Calculated properties

PBE+U gives the nickel tin oxide NiSnO3 [#148] a unit cell volume (hexagonal axes) of 346.2 Å³ and a number of formula units Z of 6.
r²SCAN+rVV10 predicts that I3Cl [Pmmn] has a unit cell volume of 298.3 Å³ and a number of atoms in the cell of 8.